Calculated properties

YHf4Ta4N10 in P2/m, no. 10 was studied in DFT (r2SCAN), where its conventional cell volume equals 227.2 Å³ and its number of atoms in the cell equals 19.
Cr2Cu5Ni in I4/mmm was studied in DFT (PBEsol), where its conventional cell volume (Z = 2) equals 190.8 Å³.
cubic perovskite potassium cobalt fluoride was studied in RPBE, where its conventional cell volume (Z = 1) equals 74.15 Å³.
CsKAuP in Ama2 was studied in BEEF-vdW, where its conventional cell volume equals 546.3 Å³ and its number of atoms in the cell equals 16.
TlAuSnF6 in P3m1, no. 156 was studied in AM05, where its conventional cell volume equals 144.3 Å³ and its number of atoms in the cell equals 9.
Within DFT (PBEsol), SrCd2Sb2 in P-3m1, no. 164 is found to have a conventional cell volume of 148.4 Å³ and a number of atoms in the cell of 5.
germanium disulfide in Cmc2_1, no. 36 was studied in BEEF-vdW, where its conventional cell volume equals 262.8 Å³ and its number of formula units Z equals 4.
Within DFT (PBEsol), Au3AlSbP in P21/m is found to have a conventional cell volume of 225.7 Å³ and a number of atoms in the cell of 12.
ZnCr2Se4 in Fd-3m was studied in B3LYP, where its conventional cell volume equals 1227 Å³, its number of atoms in the cell equals 56 and its volume per atom equals 21.91 Å³.
Within DFT (PBEsol), Si2GeC in P-4m2, no. 115 is found to have a conventional cell volume of 60.16 Å³ and a number of atoms in the cell of 4.
Within r2SCAN+rVV10, ScIrS3 in Pnma, no. 62 is found to have a conventional cell volume of 342.8 Å³ and a number of formula units Z of 4.
Within HISS+SOC, La2CoNiSe6 in R-3, no. 148 is found to have a conventional cell volume (hexagonal axes) of 649.7 Å³ and a number of atoms in the cell of 30.
Within DFT (r2SCAN), ZnSb2Te4 in Fd-3m, no. 227 is found to have a conventional cell volume of 1872 Å³, a number of atoms in the cell of 56 and a volume per atom of 33.42 Å³.
Within DFT (r2SCAN), Y2Hf2O5S2 in I4/mmm, no. 139 is found to have a conventional cell volume of 361.9 Å³, a number of atoms in the cell of 22 and a volume per atom of 16.45 Å³.
Within r2SCAN+U, CrSnO4 in P2_1/c, no. 14 is found to have a conventional cell volume (Z = 2) of 129.0 Å³.
NaNi2O4 in P2_1/m, no. 11 was studied in r2SCAN+U, where its conventional cell volume equals 153.4 Å³ and its number of formula units Z equals 2.
Within r2SCAN+D3(BJ)+SOC, MgZnSeTe in Cc, no. 9 is found to have a conventional cell volume of 434.5 Å³ and a number of formula units Z of 4.
Sc3Ga2 in P4/mbm, no. 127 was studied in DFT (r2SCAN), where its conventional cell volume equals 205.6 Å³, its number of atoms in the cell equals 10 and its volume per atom equals 20.56 Å³.
In7P6Sb in R3m was studied in PET-OMAD-S (machine-learned potential), where its conventional cell volume (hexagonal axes, Z = 3) equals 1116 Å³.
Cu2HgSn2O4 in P-3m1, no. 164 was studied in r2SCAN+rVV10, where its conventional cell volume (Z = 1) equals 142.1 Å³ and its volume per atom equals 15.79 Å³.
Within DFT (r2SCAN), CdHg3Te4 in R3m, no. 160 is found to have a conventional cell volume (hexagonal axes) of 852.2 Å³ and a number of atoms in the cell of 24.
CaIn2PbI6 in R3, no. 146 was studied in DFT (PBEsol), where its conventional cell volume (hexagonal axes) equals 1285 Å³ and its number of atoms in the cell equals 30.
Within DFT (r2SCAN), InGa2AlSb4 in I-4 is found to have a conventional cell volume of 487.4 Å³ and a number of atoms in the cell of 16.
Within MACE-MPA-0 (machine-learned potential), cubic barium titanate is found to have a conventional cell volume (Z = 1) of 65.52 Å³.
Within CHGNet 0.3.0 (machine-learned potential), MgCu2TiTe4 in Amm2, no. 38 is found to have a conventional cell volume (16 atoms) of 467.3 Å³.
Within DFT (PBEsol), epsilon-titanium hydride is found to have a conventional cell volume (Z = 2) of 41.76 Å³.
BaSrO2 in P4/mmm, no. 123 was studied in MS-B86bl, where its conventional cell volume equals 79.56 Å³ and its number of formula units Z equals 1.
Hf2TeOH2Br2 in Pm, no. 6 was studied in HSE06+D3, where its conventional cell volume equals 154.2 Å³ and its number of atoms in the cell equals 8.
ScY2AlO6 in C2/m, no. 12 was studied in DFT (PBEsol), where its conventional cell volume (Z = 2) equals 223.3 Å³ and its volume per atom equals 11.16 Å³.
Within hybrid DFT (HSE06), Ge3Ta4O16 in I-43m, no. 217 is found to have a conventional cell volume (46 atoms) of 569.0 Å³.
Within DFT (PBEsol), BaSnNb2O6 in P4/mmm is found to have a conventional cell volume (10 atoms) of 132.5 Å³.
ScNbBi in I4/mmm, no. 139 was studied in PET-OMAD-S (machine-learned potential), where its conventional cell volume (Z = 4) equals 259.4 Å³.